{"compound": "beta-HfB2O5", "method": "r2SCAN meta-GGA", "ΔE_hull [meV atom⁻¹]": 0.0, "cohesive energy Ec [eV/atom]": 7.16, "mass density [g cm⁻³]": 6.85, "formation energy with SOC [eV/atom]": -3.037}
{"compound": "Rb2GeCl6", "space_group": "Fm-3m", "method": "r2SCAN+rVV10", "ΔE_hull [meV atom⁻¹]": 0.0, "cohesive energy Ec [eV/atom]": 3.22, "mass density [g cm⁻³]": 3.20}
{"compound": "C6H4N2O2S", "space_group": "#14", "method": "r2SCAN+rVV10", "ΔE_hull [meV atom⁻¹]": 356, "cohesive energy Ec [eV/atom]": 5.04, "mass density [g cm⁻³]": 1.64}
{"compound": "BaSi2TeO8", "space_group": "#12", "method": "r2SCAN meta-GGA", "ΔE_hull [meV atom⁻¹]": 68, "cohesive energy Ec [eV/atom]": 5.45, "mass density [g cm⁻³]": 4.40, "formation energy with SOC [eV/atom]": -2.410}
{"compound": "Ac2SiI2", "space_group": "#166", "method": "r2SCAN+rVV10", "ΔE_hull [meV atom⁻¹]": 0.0, "cohesive energy Ec [eV/atom]": 4.44, "mass density [g cm⁻³]": 5.94, "formation energy with SOC [eV/atom]": -1.344}
{"compound": "Sr3CuMnO6", "space_group": "#15", "method": "r2SCAN+U", "ΔE_hull [meV atom⁻¹]": 12, "mass density [g cm⁻³]": 5.46}
{"compound": "Cs2Bi2Ga2O7", "space_group": "P-3m1", "method": "r2SCAN meta-GGA", "ΔE_hull [meV atom⁻¹]": 0.0, "cohesive energy Ec [eV/atom]": 4.16, "mass density [g cm⁻³]": 5.69, "formation energy with SOC [eV/atom]": -1.682}
{"compound": "ZnCo2F6", "space_group": "#162", "method": "r2SCAN+U", "ΔE_hull [meV atom⁻¹]": 34, "mass density [g cm⁻³]": 4.82}
{"compound": "CsSrPS4", "space_group": "#11", "method": "r2SCAN+rVV10", "ΔE_hull [meV atom⁻¹]": 0.0, "cohesive energy Ec [eV/atom]": 4.07, "mass density [g cm⁻³]": 3.25}
{"compound": "NaCaCrCl6", "space_group": "#163", "method": "r2SCAN+U+rVV10", "ΔE_hull [meV atom⁻¹]": 21, "mass density [g cm⁻³]": 2.49}
{"compound": "Bi2InGaO6", "space_group": "#14", "method": "r2SCAN meta-GGA", "ΔE_hull [meV atom⁻¹]": 68, "cohesive energy Ec [eV/atom]": 4.25, "mass density [g cm⁻³]": 9.13, "formation energy with SOC [eV/atom]": -1.469}
{"compound": "C12H18O2S", "space_group": "#5", "method": "r2SCAN+rVV10", "ΔE_hull [meV atom⁻¹]": 137, "cohesive energy Ec [eV/atom]": 4.54, "mass density [g cm⁻³]": 1.28}
{"compound": "RbBe2RhF8", "space_group": "R-3m", "method": "r2SCAN meta-GGA", "ΔE_hull [meV atom⁻¹]": 80, "cohesive energy Ec [eV/atom]": 4.55, "mass density [g cm⁻³]": 3.26}
{"compound": "Rb2LaInBr6", "space_group": "#14", "method": "r2SCAN+rVV10", "ΔE_hull [meV atom⁻¹]": 63, "cohesive energy Ec [eV/atom]": 3.58, "mass density [g cm⁻³]": 3.95}
{"compound": "C4H6CdO2S4", "space_group": "#15", "method": "r2SCAN+rVV10", "ΔE_hull [meV atom⁻¹]": 229, "cohesive energy Ec [eV/atom]": 4.05, "mass density [g cm⁻³]": 2.47}
{"compound": "Zn(N3)2", "space_group": "#14", "method": "r2SCAN+rVV10", "ΔE_hull [meV atom⁻¹]": 405, "cohesive energy Ec [eV/atom]": 4.00, "mass density [g cm⁻³]": 2.66}
{"compound": "Ca2PdO3", "space_group": "Immm", "method": "r2SCAN meta-GGA", "ΔE_hull [meV atom⁻¹]": 59, "cohesive energy Ec [eV/atom]": 5.13, "mass density [g cm⁻³]": 4.95}
{"compound": "CdMnBr4", "space_group": "R-3m", "method": "r2SCAN+U+rVV10", "ΔE_hull [meV atom⁻¹]": 3, "mass density [g cm⁻³]": 4.84}
{"compound": "Au2ScO4", "space_group": "#15", "method": "r2SCAN meta-GGA", "ΔE_hull [meV atom⁻¹]": 131, "cohesive energy Ec [eV/atom]": 4.52, "mass density [g cm⁻³]": 10.05, "formation energy with SOC [eV/atom]": -1.362}
{"compound": "Rb6ICl5", "space_group": "C2/m", "method": "r2SCAN+rVV10", "ΔE_hull [meV atom⁻¹]": 19, "cohesive energy Ec [eV/atom]": 3.25, "mass density [g cm⁻³]": 3.03, "formation energy with SOC [eV/atom]": -2.165}
{"compound": "LuSeAt", "space_group": "#59", "method": "r2SCAN+rVV10", "ΔE_hull [meV atom⁻¹]": 0.0, "mass density [g cm⁻³]": 7.36, "formation energy with SOC [eV/atom]": -1.654}
{"compound": "CsAgCdTe2", "space_group": "#119", "method": "r2SCAN+rVV10", "ΔE_hull [meV atom⁻¹]": 0.0, "cohesive energy Ec [eV/atom]": 2.78, "mass density [g cm⁻³]": 6.10, "formation energy with SOC [eV/atom]": -0.718}
{"compound": "Mg3MnI8", "space_group": "#166", "method": "r2SCAN+U+rVV10", "ΔE_hull [meV atom⁻¹]": 1, "mass density [g cm⁻³]": 4.61, "formation energy with SOC [eV/atom]": -1.110}
{"compound": "Al2O3", "space_group": "P2/c", "experiment": "Al2O3 (phase not stated): cohesive energy 3077 kJ/mol, or 6.378 eV per atom (atomization enthalpy at 298 K, from tabulated formation and atomization enthalpies, thermochemical cycle), density 3.99 g/cm³ (298 K)", "method": "r2SCAN meta-GGA", "ΔE_hull [meV atom⁻¹]": 44, "cohesive energy Ec [eV/atom]": 6.41, "mass density [g cm⁻³]": 3.68}
{"compound": "Gd2Ta2O7Cl2", "space_group": "#12", "method": "r2SCAN meta-GGA", "ΔE_hull [meV atom⁻¹]": 0.0, "cohesive energy Ec [eV/atom]": 6.84, "mass density [g cm⁻³]": 7.67, "formation energy with SOC [eV/atom]": -3.260}
{"compound": "TlNb2PS10", "space_group": "Pc", "method": "r2SCAN+rVV10", "ΔE_hull [meV atom⁻¹]": 0.0, "cohesive energy Ec [eV/atom]": 4.31, "mass density [g cm⁻³]": 3.86, "formation energy with SOC [eV/atom]": -0.709}
{"compound": "BaSn2O3", "space_group": "#5", "method": "r2SCAN meta-GGA", "ΔE_hull [meV atom⁻¹]": 92, "cohesive energy Ec [eV/atom]": 4.81, "mass density [g cm⁻³]": 5.49, "formation energy with SOC [eV/atom]": -1.954}
{"compound": "Rb2KMn2F7", "space_group": "I4/mmm", "method": "r2SCAN+U", "ΔE_hull [meV atom⁻¹]": 6, "mass density [g cm⁻³]": 3.81}
{"compound": "KAgMnI4", "space_group": "#82", "method": "r2SCAN+U+rVV10", "ΔE_hull [meV atom⁻¹]": 63, "mass density [g cm⁻³]": 4.32, "formation energy with SOC [eV/atom]": -0.847}
{"compound": "LiNbAs2O6", "space_group": "#5", "method": "r2SCAN meta-GGA", "ΔE_hull [meV atom⁻¹]": 67, "cohesive energy Ec [eV/atom]": 5.05, "mass density [g cm⁻³]": 4.17}
{"compound": "Mn2SiO5", "space_group": "#58", "method": "r2SCAN+U", "ΔE_hull [meV atom⁻¹]": 34, "mass density [g cm⁻³]": 3.72}
{"compound": "NaAlH4", "space_group": "Cmcm", "experiment": "NaAlH4 (phase not stated): density 1.28 g/cm³ (experimental density, tetragonal)", "method": "r2SCAN meta-GGA", "ΔE_hull [meV atom⁻¹]": 16, "cohesive energy Ec [eV/atom]": 2.53, "mass density [g cm⁻³]": 1.14}